DFT results

Compound, Symmetry, System, Functional, Remark, Result
Rb2K2CdP2(11-20) slab, R-3m, 14.5 Å film, PBEsol, -, CBM depth below vacuum 2.27 eV
Fe(C3H6O)2(SCN)2, P-1, -, r2SCAN+rVV10, -, effective density of states in the valence band at 300 K 8.8e+20 cm^-3; ΔE to next VB (same spin) 1.94 eV; absolute VBM↑–VBM↓ separation 0.74 eV
Rb3Ag2PdCl9, P-3m1, -, r2SCAN+rVV10, -, CIE 1976 lightness 62; colour parameter a* 2; CIE b* 32; CIELAB chroma C* 32
Hf2Pt2InSb, I-42d, -, r2SCAN, -, bulk modulus B 149 GPa
La2O2Te (101)/ZnF2 (110) heterojunction, -, -, r2SCAN+rVV10 with HSE06 band edges, -, valence band discontinuity ΔEv (positive if higher in the film) 6.14 eV; conduction band discontinuity ΔEc (positive if higher in the film) 2.60 eV
ordered CuIn0.5Al0.5S2, I-4, "Mg dopant on an In site (Mg_{In}), in the growth that favours it most", r2SCAN with HSE06 band edges, -, defect formation energy with EF halfway between the VBM and CBM 0.07 eV
CdZnGeO4, P2/m, -, r2SCAN, -, median photon energy of the optical transitions 9.312 eV
Bi2GeO5, C2/c, -, HSE06, -, optical permittivity ε_opt 4.53; refractive index n 2.13; birefringence magnitude 0.057; normal-incidence reflectivity from ε∞ 0.130; electronic polarizability volume 16.3 Å³ per formula unit
AuGaS2, P42/m, -, PBEsol+D3(BJ), doubtful: it relaxed to a cell whose proportions differ from the given one's by over 8%, calculated energy band gap 2.07 eV
Ti6Ni5Rh, C2/m, -, r2SCAN, -, unscreened plasma frequency 2.84 eV; √⟨v_F²⟩ 2.06 ×10⁵ m/s; ρ0 × λ 13.8 ×10⁻¹⁶ Ω m²; minimum plasma frequency 2.16 eV; maximum plasma frequency 3.56 eV; resistivity–mean free path product along the best axis 9.20 ×10⁻¹⁶ Ω m²
ordered ZnTe0.5S0.5, I-42d, "temperature: 300, bands: hse06, carriers: electrons, doping: 19", perturbation theory (r2SCAN), -, ε∞ (AMSET input) 6.8
BeSnSb2, I-42d, -, r2SCAN+rVV10 and r2SCAN, signs depend on the cell's orientation, e14 coefficient -0.01 C/m2; e36 coefficient -0.02 C/m2
glassy N57.14Si42.86, -, Fe interstitial defect (Fe_{i}), HSE06, this method missed its lab check in oxides; a learned potential made the glass; only 2 of 6 sites gave a value, "standard deviation of the vertical +1 → 0 trap level above the valence band edge, taken over sites 0.16 eV"
NbPd3 (112) on a rhombohedral CuAlO2 (11-20) substrate, -, -, r2SCAN+rVV10, -, minimum interfacial distance 1.98 Å; interface dipole potential 1.39 eV
ZrMnZn4, F-43m, -, HSE12, -, electronic DOS in a window of about ±0.4 eV centered on the Fermi energy 0.391 states/eV per atom; degree of spin polarisation around EF -43.85 %; maximum spin magnetic moment on a single atom 4.077 μ_B
Cs(NH3)NH2, Pnma, -, r2SCAN, -, Fröhlich coupling constant α for electrons 3.04; electron polaron binding energy 109 meV; polaron mass for electrons 0.79 m₀; effective LO phonon energy ħω_LO 35 meV
MoNiB2, -, "(001) film, about 13 Å thick (on the ordered crystal's own axes), with Co for the outermost Ni", HSE06, -, electronic DOS in a window of about ±0.2 eV centered on the Fermi energy 0.240 states/eV per atom; degree of spin polarisation around EF -0.47 %; maximum spin magnetic moment on a single atom 1.430 μ_B
Sc3Cu2In4, C2/m, -, r2SCAN, -, net magnetization 0.085 T; spin polarization at EF 4 %
Ba5In2Bi6(100) slab, Pbam, -, r2SCAN+rVV10, -, work function 3.49 eV
FeBrCl5, C2, -, r2SCAN+U+rVV10, -, total magnetic moment per atom 0.00 μB/atom
ZrCoSi2, R-3m, -, HSE06, -, softest optical mode frequency at q = 0 (negative if unstable) 191.8 cm^-1
LaPd5Al2, Immm, -, r2SCAN, -, electric field gradient Vzz at La 2.99 ×10²¹ V/m²; η of the EFG at La 0.58; La NQCC (absolute value) 14.9 MHz; highest nuclear quadrupole resonance frequency of lanthanum 3.08 MHz; electric field gradient Vzz at Al 1.52 ×10²¹ V/m²; η of the EFG at Al 0.60
Pt2Ni4Al3Ge3, I4/mmm, -, PBEsol, without LO-TO splitting, highest Γ-point phonon frequency 315 cm^-1
glassy Al42.86O42.86N14.29, -, "Ga dopant on an Al site (Ga_{Al}), mean over sites", HSE06, this method missed its lab check in oxides; a learned potential made the glass; only 3 of 6 sites gave a value; often inside a band, "vertical transition level (-1 → -2) relative to the valence band maximum 4.85 eV; -1 → -2 charge transition level below the conduction band bottom, atoms fixed in the relaxed structure of charge state -1 -0.36 eV"
Pd3Pt2Sb, Cmmm, -, r2SCAN, -, average QTAIM charge of Pd -0.06 e; average QTAIM charge of Pt -0.35 e; average QTAIM charge of Sb 0.88 e
Ca2Mg(PO4)2·2H2O, P-1, -, r2SCAN, -, high-frequency edge of the phonon DOS 3286 cm^-1; highest zone-centre LO frequency 3286 cm^-1; phonon band centre 721 cm^-1; Debye temperature from the mean phonon frequency 1383 K; width of the widest forbidden frequency range between phonon bands 1187 cm^-1; phonon zero-point energy EZP 134.1 meV per atom
Cs2RbMnO4, Imm2, -, r2SCAN+U, -, mean atomic volume 22.7 Å3/atom
ZnSiP, C2/m, n-type carriers, HSE06 with spin–orbit coupling, -, "S (300 K, doping 1e+18 cm⁻³) -377 μV/K; S (300 K, doping 1e+19 cm⁻³) -185 μV/K; S (300 K, doping 1e+20 cm⁻³) -51 μV/K; S (300 K, doping 1e+21 cm⁻³) -45 μV/K"
Rb2Na3ReO6, C2/m, "F dopant on an O site (F_{O}), site 4i at 0.3 0 0.67, in the growth that favours it most", r2SCAN with HSE06 band edges, further charges may be stable, "E_f(q = +1, EF = E_VBM) -2.00 eV"
Rb2HOBr, P21/m, -1% uniaxial strain along [001], r2SCAN, -, softest optical mode frequency at q = 0 (negative if unstable) 37.64 cm^-1; mean electronic dielectric constant ε∞ 2.416; static refractive index n(0) averaged over directions 1.554
MnO, Cm, at 8 GPa, PBEsol+SOC, -, total magnetic moment per atom 0.00 μB/atom
B6As5Sb, Cm, -, CHGNet 0.3.0 (machine-learned potential), -, mean atomic volume 14.8 Å3/atom